## Y₂PdZn₃Ga₄ (space group P4̄m2)
r2SCAN results
electronic DOS at the Fermi energy: 0.36 per eV per atom

## La₃ZnN (space group Pm3̄m)
r2SCAN+rVV10 results
electronic DOS at the Fermi energy: 0.78 per eV per atom

## ZrSn₂ (space group P6₂22)
r2SCAN results
electronic DOS at the Fermi energy: 0.43 per eV per atom

## Co₂Ni₂Pt₃ (space group C2/m)
r2SCAN results
electronic DOS at the Fermi energy: 0.84 per eV per atom